When monoclinic KNdPdO3 (C2/m) is calculated with r2SCAN meta-GGA, the elastic tensor component C44 is 26.1 GPa, the elastic tensor component C55 is 30.4 GPa, the elastic tensor component C66 is 63.5 GPa, the elastic tensor component C15 is 17.0 GPa, the elastic tensor component C25 is 5.3 GPa and the elastic tensor component C35 is 1.3 GPa. We ran r²SCAN+rVV10 on monoclinic TlPrP2S7 (P21/c) and found that its elastic tensor component C44 is 13.9 GPa, its elastic tensor component C55 is 15.4 GPa, its elastic tensor component C66 is 9.1 GPa, its elastic tensor component C15 is -0.4 GPa, its elastic tensor component C25 is 1.3 GPa and its elastic tensor component C35 is -0.6 GPa. We ran r2SCAN meta-GGA on orthorhombic CsMoO2(PO4) (Fddd) and found that its elastic tensor component C44 is 21.7 GPa, its elastic tensor component C55 is 25.5 GPa and its elastic tensor component C66 is 27.8 GPa. When orthorhombic Y2W3O12 is calculated with r2SCAN meta-GGA, the elastic tensor component C11 is 42.1 GPa, the elastic tensor component C12 is 12.0 GPa, the elastic tensor component C13 is 12.4 GPa, the elastic tensor component C22 is 75.6 GPa, the elastic tensor component C23 is 47.5 GPa and the elastic tensor component C33 is 78.1 GPa. When YIr2P (I41/amd) is calculated with r2SCAN meta-GGA, the elastic tensor component C11 is 269 GPa, the elastic tensor component C12 is 168 GPa, the elastic tensor component C13 is 141 GPa, the elastic tensor component C33 is 360 GPa, the elastic tensor component C44 is 69.4 GPa and the elastic tensor component C66 is 124 GPa. We ran r²SCAN+U on monoclinic SrCr2(SeO3)4 (P2/m) and found that its elastic tensor component C44 is 30.1 GPa, its elastic tensor component C55 is 45.0 GPa, its elastic tensor component C66 is 26.7 GPa, its elastic tensor component C15 is -15.0 GPa, its elastic tensor component C25 is 1.0 GPa and its elastic tensor component C35 is 9.6 GPa. When Ca4AuGa3 (Pmm2) is calculated with r2SCAN meta-GGA, the elastic tensor component C11 is 44.7 GPa, the elastic tensor component C12 is 33.4 GPa, the elastic tensor component C13 is 31.3 GPa, the elastic tensor component C22 is 83.6 GPa, the elastic tensor component C23 is 30.7 GPa and the elastic tensor component C33 is 70.9 GPa. When monoclinic CrAmO6 (C2) is calculated with r²SCAN+rVV10, the elastic tensor component C46 is -2.3 GPa. We ran r²SCAN+U on Sr3CrTi2O9 (C2/m) and found that its elastic tensor component C44 is 121 GPa, its elastic tensor component C55 is 119 GPa, its elastic tensor component C66 is 122 GPa, its elastic tensor component C15 is 3.5 GPa, its elastic tensor component C25 is -0.5 GPa and its elastic tensor component C35 is 3.0 GPa. We ran r2SCAN meta-GGA on monoclinic Ni6AuZn2 (C2/m) and found that its elastic tensor component C46 is -7.5 GPa. When monoclinic Sn3MoF9 (Cc) is calculated with r²SCAN+U, the elastic tensor component C11 is 39.4 GPa, the elastic tensor component C12 is 11.1 GPa, the elastic tensor component C13 is 14.2 GPa, the elastic tensor component C22 is 24.8 GPa, the elastic tensor component C23 is 1.8 GPa and the elastic tensor component C33 is 24.3 GPa. When monoclinic SrAl2Cl8 (P2/c) is calculated with r²SCAN+rVV10, the elastic tensor component C46 is 0.1 GPa. When tetragonal Ti5VIr2 (P-4m2) is calculated with r2SCAN meta-GGA, the elastic tensor component C11 is 291 GPa, the elastic tensor component C12 is 123 GPa, the elastic tensor component C13 is 140 GPa, the elastic tensor component C33 is 265 GPa, the elastic tensor component C44 is 34.7 GPa and the elastic tensor component C66 is 55.3 GPa. We ran r²SCAN+rVV10 on triclinic C12H10Cl2N2O6 (P-1) and found that its elastic tensor component C24 is -2.4 GPa, its elastic tensor component C25 is 6.0 GPa, its elastic tensor component C26 is -3.4 GPa, its elastic tensor component C34 is -2.3 GPa, its elastic tensor component C35 is 6.1 GPa and its elastic tensor component C36 is -2.6 GPa. When C10H6N2S2 (C2/c) is calculated with r²SCAN+rVV10, the elastic tensor component C11 is 32.3 GPa, the elastic tensor component C12 is 6.4 GPa, the elastic tensor component C13 is 14.1 GPa, the elastic tensor component C22 is 27.2 GPa, the elastic tensor component C23 is 5.4 GPa and the elastic tensor component C33 is 21.6 GPa. We ran r²SCAN+rVV10 on monoclinic C14H8ClCuN5O4 (Cc) and found that its elastic tensor component C44 is 4.7 GPa, its elastic tensor component C55 is 8.2 GPa, its elastic tensor component C66 is 6.9 GPa, its elastic tensor component C15 is -5.7 GPa, its elastic tensor component C25 is -4.4 GPa and its elastic tensor component C35 is 0.5 GPa. When NaVO2 (C2/m) is calculated with r²SCAN+U, the elastic tensor component C44 is 69.5 GPa, the elastic tensor component C55 is 73.1 GPa, the elastic tensor component C66 is 88.5 GPa, the elastic tensor component C15 is -6.1 GPa, the elastic tensor component C25 is 11.4 GPa and the elastic tensor component C35 is 3.5 GPa. We ran r2SCAN meta-GGA on orthorhombic Fe3Co3Ga2 (Pmmm) and found that its elastic tensor component C11 is 344 GPa, its elastic tensor component C12 is 60.1 GPa, its elastic tensor component C13 is 150 GPa, its elastic tensor component C22 is 328 GPa, its elastic tensor component C23 is 145 GPa and its elastic tensor component C33 is 200 GPa. When monoclinic La4CoSn2 (P21/m) is calculated with r2SCAN meta-GGA, the elastic tensor component C44 is 30.6 GPa, the elastic tensor component C55 is 21.1 GPa, the elastic tensor component C66 is 13.1 GPa, the elastic tensor component C15 is 12.4 GPa, the elastic tensor component C25 is 4.9 GPa and the elastic tensor component C35 is -3.6 GPa. When triclinic Cu5Cr2O10 (P-1) is calculated with r²SCAN+U, the elastic tensor component C44 is 41.4 GPa, the elastic tensor component C55 is 32.2 GPa, the elastic tensor component C66 is 43.5 GPa, the elastic tensor component C14 is -2.8 GPa, the elastic tensor component C15 is 24.9 GPa and the elastic tensor component C16 is 22.5 GPa. We ran r2SCAN meta-GGA on orthorhombic Nd3NiGa10 (Pmmm) and found that its elastic tensor component C11 is 177 GPa, its elastic tensor component C12 is 37.8 GPa, its elastic tensor component C13 is 52.9 GPa, its elastic tensor component C22 is 138 GPa, its elastic tensor component C23 is 49.7 GPa and its elastic tensor component C33 is 184 GPa. We ran r²SCAN+rVV10 on monoclinic C12H17OP (P21) and found that its elastic tensor component C44 is 3.2 GPa, its elastic tensor component C55 is 6.5 GPa, its elastic tensor component C66 is 2.7 GPa, its elastic tensor component C15 is 0.4 GPa, its elastic tensor component C25 is 0.0 GPa and its elastic tensor component C35 is 3.7 GPa. We ran r²SCAN+U on MnB2O4 (P21/c) and found that its elastic tensor component C11 is 231 GPa, its elastic tensor component C12 is 73.3 GPa, its elastic tensor component C13 is 141 GPa, its elastic tensor component C22 is 353 GPa, its elastic tensor component C23 is 129 GPa and its elastic tensor component C33 is 383 GPa. We ran r2SCAN meta-GGA on orthorhombic CaMgRh (Pnma) and found that its elastic tensor component C44 is 42.3 GPa, its elastic tensor component C55 is 29.3 GPa and its elastic tensor component C66 is 37.5 GPa. When monoclinic Nb4Ru5Pt (C2/m) is calculated with r2SCAN meta-GGA, the elastic tensor component C46 is -19.8 GPa. We ran r2SCAN meta-GGA on orthorhombic DyCoGa (Pnma) and found that its elastic tensor component C44 is 46.8 GPa, its elastic tensor component C55 is 51.9 GPa and its elastic tensor component C66 is 51.6 GPa. We ran r2SCAN meta-GGA on LiNbO3-type MgTiO3 (R3c) and found that its elastic tensor component C11 is 333 GPa, its elastic tensor component C12 is 129 GPa, its elastic tensor component C13 is 97.0 GPa, its elastic tensor component C33 is 280 GPa, its elastic tensor component C44 is 77.6 GPa and its elastic tensor component C14 is 21.5 GPa. When moganite-type AlPO4 (P2/c) is calculated with r2SCAN meta-GGA, the elastic tensor component C46 is -1.8 GPa. We ran r2SCAN meta-GGA on trigonal Ca3Cu2Zn2Sb4 (P-3m1) and found that its elastic tensor component C11 is 127 GPa, its elastic tensor component C12 is 40.3 GPa, its elastic tensor component C13 is 25.3 GPa and its elastic tensor component C33 is 74.8 GPa. We ran r²SCAN+rVV10 on monoclinic C12H10MnN4O10 (C2/c) and found that its elastic tensor component C11 is 51.0 GPa, its elastic tensor component C12 is 17.9 GPa, its elastic tensor component C13 is 22.2 GPa, its elastic tensor component C22 is 31.4 GPa, its elastic tensor component C23 is 18.8 GPa and its elastic tensor component C33 is 53.8 GPa. When Ba2Cu2US5 (C2/m) is calculated with r2SCAN meta-GGA, the elastic tensor component C44 is 29.3 GPa, the elastic tensor component C55 is 33.7 GPa, the elastic tensor component C66 is 38.2 GPa, the elastic tensor component C15 is -1.3 GPa, the elastic tensor component C25 is -0.1 GPa and the elastic tensor component C35 is -10.3 GPa. We ran r2SCAN meta-GGA on rhombohedral Zn3Al2SeS5 (R3) and found that its elastic tensor component C15 is -0.5 GPa.